| Crystal | Symmetry | Case | Method | Remark | Binding energy (Hf_{Ga} (q = +1) + S_{O} (q = +4) ⇌ (Hf_{Ga}-S_{O}) (q = +5), positive means attraction) [eV] |
|---|---|---|---|---|---|
| β-Ga2O3 | C2/m | hafnium substitutional on gallium next to a sulfur substitutional on oxygen | DFT-r2SCAN | Hf_Ga–S_O(+5) may not be converged; the host may rearrange around Hf_Ga–S_O(+5); S_O(+4) may not be converged; the host may rearrange around S_O(+4) | -1.53 |